Computed values

Cu5Al (Amm2) by r2SCAN → unscreened Drude plasma energy 6.87 eV, minimum principal-axis bare plasma energy ħω_p,min 5.87 eV, lowest plasmon frequency 13.54 eV, quasi-static Q<sub>LSPR</sub> (−ε<sub>1</sub>/ε<sub>2</sub>) at 633 nm 1.4, solar absorptivity of the opaque material 23 %, visible light transmission (VLT) through a 10 nm film 31 %
BaSrPdAg (110) (F-43m), 16.2-Å-thick slab by PBEsol → DOS near E<sub>F</sub> (about ±0.2 eV) 0.661 states/eV per atom
Ba3Al2S6 (C2/c), holes by r2SCAN with spin–orbit coupling → thermoelectric power at 600 K and a carrier density of 1e+18 cm⁻³ 677 μV/K, thermoelectric power at 600 K and a carrier density of 1e+19 cm⁻³ 479 μV/K, thermoelectric power at 600 K and a carrier density of 1e+20 cm⁻³ 284 μV/K, thermoelectric power at 600 K and a carrier density of 1e+21 cm⁻³ 110 μV/K
BaV<sub>2</sub>TeO<sub>8</sub> (C2/m) by r2SCAN → VB1–VB2 splitting 1.60 eV
film of PtCoO<sub>2</sub> (11-20) on hexagonal GaN (10-10), coincidence cell 3 by r2SCAN+rVV10 → minimum interfacial distance 1.87 Å, interfacial dipole -0.268 eV
HfMoO<sub>4</sub> (C2/m), at 600 kelvin by r2SCAN+U → lattice thermal conductivity κ<sub>L</sub> in the a direction 8.0 W/m·K, b-axis lattice thermal conductivity 9.6 W/m·K, lattice thermal conductivity along the c axis 16 W/m·K
Li<sub>2</sub>ReCl<sub>6</sub> (R-3) by r2SCAN+rVV10 → CBM effective mass 7.40 m_e
non-crystalline Si:H (68 at.% Si and 32 at.% H, ρ = 1.842 g/cm³) by r2SCAN+rVV10 (remark: a learned potential made the glass) → E-modulus 57.377 GPa, mean coordination number ⟨r⟩ 3.987, average bond length 2.356 Å, formation energy per atom (E<sub>form</sub>) 0.190 eV atom⁻¹, mean normal stress (positive in compression) -0.060 GPa
Dy<sub>5</sub>Ho<sub>3</sub>N<sub>8</sub> (R-3m) by r2SCAN (remark: 4f levels left out) → distance to the convex hull 2 meV/atom, ρ 10.18 g cm⁻³
AgC2N3 (P3121) by r2SCAN+rVV10 → m<sub>h</sub> (∥ ab) 4.6 m_e, hole mass parallel to the c-axis 4.2 m_e
double perovskite La<sub>2</sub>MgIrO<sub>6</sub> (010), terminated by a half-occupied layer of O over a half-occupied layer of O, La, O, MgIr, O, La and 2 O by r2SCAN → vertical relaxation of surface oxygen (negative towards the centre of the slab) -0.17 Å
Y<sub>4</sub>Ga<sub>2</sub>O<sub>9</sub> (P2<sub>1</sub>/c), substitutional nitrogen on the oxygen site (NO), Wyckoff position 4e (0.32, 0.73, 0.39), at the chemical potential limit most favorable to the defect by r2SCAN with HSE06 band edges → ΔE<sub>f</sub>(q = +3) with the Fermi energy at the VBM -1.74 eV, ΔE<sub>f</sub>(q = 0) with the Fermi energy at the VBM 2.73 eV, ΔE<sub>f</sub>(q = -1) with the Fermi energy at the VBM 4.99 eV
SrAu<sub>2</sub>Sn<sub>2</sub> (I4/mmm) by r2SCAN → ω<sub>p</sub> 5.69 eV, square root of the mean-square Fermi velocity 9.79 ×10⁵ m/s, ρ<sub>0λ</sub> product 15.2 ×10⁻¹⁶ Ω m², smallest intraband plasma frequency 5.49 eV, plasma frequency along the direction where it is highest 6.08 eV, product of resistivity and electron mean free path along the most favourable axis 14.3 ×10⁻¹⁶ Ω m²
ScWC<sub>2</sub> (R-3m) by a learned potential, on a structure that the potential relaxed and DFT didn't → volume after relaxation with a machine-learning interatomic potential instead of DFT 10.94 Å3/atom, MLIP formation energy (MLIP-relaxed structure, no DFT relaxation) -0.479 eV atom⁻¹, energy relative to competing phases from a machine-learning potential, on a geometry optimized with the potential but not with DFT 13 meV/atom
Pd<sub>5</sub>BiSe<sub>2</sub> (I4/mmm) by r2SCAN+rVV10 → ω<sub>p</sub> 4.37 eV, square root of the mean-square Fermi velocity 5.42 ×10⁵ m/s, ρ<sub>0λ</sub> product 14.2 ×10⁻¹⁶ Ω m², smallest intraband plasma frequency 2.50 eV, plasma frequency along the direction where it is highest 5.06 eV, product of resistivity and electron mean free path along the most favourable axis 10.6 ×10⁻¹⁶ Ω m²
Sr<sub>2</sub>AlSbTe<sub>5</sub> (Cmc2<sub>1</sub>) by r2SCAN+rVV10 → K/G 2.05, longitudinal wave velocity 3.34 km s⁻¹, shear-wave speed c<sub>s</sub> 1.82 km s⁻¹, mean sound velocity v<sub>m</sub> 2.03 km s⁻¹, T<sub>Debye</sub> 188 K, minimum phonon thermal conductivity 0.38 W/m·K
Mg<sub>2</sub>CuIn (P4/mmm) by PBEsol → atomic volume 18.7 Å3/atom
Ti<sub>2</sub>CrGa<sub>5</sub> (112) (P4/mmm) by r2SCAN → WF 4.43 eV
C<sub>3</sub>H<sub>5</sub>N (Pnma) by r2SCAN+rVV10 → enthalpy of formation -0.06 eV atom⁻¹
Cd3Te2S (Cc) by HSE06+D3 → magnetization M 0.00 Bohr magnetons per atom
LaPuN<sub>3</sub> (P-1) by HSE06 → calculated E<sub>g</sub>^dir 1.68 eV
Sr2(NO3)(OH)3 (P-62m) by HSE06 → electronic dielectric constant 2.63, RI 1.62, birefringence 0.079, sub-gap reflectivity R 0.056, electronic dipole polarizability 11.3 Å³ per formula unit
Zn<sub>2</sub>VO<sub>3</sub>(PO<sub>4</sub>) (Cm) by r2SCAN → P–O nearest-neighbor distance 1.53 Å, V–O nearest-neighbor distance 1.70 Å, Zn–O nearest-neighbor distance 1.97 Å
SrAg<sub>0.733</sub>Cu<sub>0.267</sub>SF (P4/nmm), random alloy by r2SCAN (remark: The cell didn't keep the structure that is given, since its atoms moved up to 1.4 Å from their sites, so its values are those of a distorted form) → alloy mixing energy E<sub>mix</sub> 1.6 meV/atom, regular-solution interaction parameter 0.034 eV per shared site, ρ 5.19 g cm⁻³, volume in excess of the Vegard's law prediction 2.7 %